Computed values

With r²SCAN, we obtain for rhombohedral PuWN3 (R3c, rhombohedral) a distance to the convex hull of 19 meV atom⁻¹, a cohesive energy Ec of 6.17 eV/atom, a DOS at EF of 0.04 per eV per atom, an unrenormalized Sommerfeld coefficient γ0 of 0.55 mJ/(mol K²), a ρ_calc of 12.45 g/cm³ and a formation enthalpy with spin-orbit coupling of -1.043 eV/atom. Calculations on an amorphous solid of 3.9% Ag, 33.6% Sb, 62.5% Te by atoms with r²SCAN+rVV10 (remark: a learned potential made the glass) yield a vibrational contribution to the entropy at room temperature of 6.15 k_B per atom and an E_ZPE of 16.6 meV atom⁻¹. With r²SCAN+rVV10, we obtain for tetragonal K2MgSnTe4 (I-42m, tetragonal) a Cv (T = 50 K) of 101.6 J/(mol K), a Cv (T = 100 K) of 157.6 J/(mol K), a Cv (T = 200 K) of 186.4 J/(mol K), a Cv (T = 298 K) of 193.6 J/(mol K), a Cv (T = 600 K) of 197.6 J/(mol K) and a Cv (T = 1000 K) of 199.2 J/(mol K). Calculations on CsBr (P63/mmc) (started as P63/mmc) with r²SCAN yield a min. optical phonon freq. at Γ (imag. as negative) of 47.30 cm⁻¹, a coefficient of linear expansion at room temperature averaged over the three principal axes of 34.84 10⁻⁶/K, a CTE perpendicular to c at room temperature of 33.60 10⁻⁶/K, a linear thermal expansion coefficient parallel to the c axis at room temperature of 37.31 10⁻⁶/K, a heat-capacity-weighted average of the mode Grüneisen parameters at room temperature of 1.449 and a Cp(300 K) of 51.76 J/(mol K). Measurements on CsBr (Pm-3m) find a linear thermal expansion coefficient of 47.9 10⁻⁶/K (293 to 323 K), a linear thermal expansion coefficient of 47.2 10⁻⁶/K (300 K) and a heat capacity of 52.9 J/(mol K) (298 K). Measurements on CsBr (cubic, Pm-3m) find a linear thermal expansion coefficient of 48 10⁻⁶/K (single crystal). Measurements on CsBr (phase not stated) find a Grüneisen parameter of 1.93 (at normal volume (V/V0 = 1)).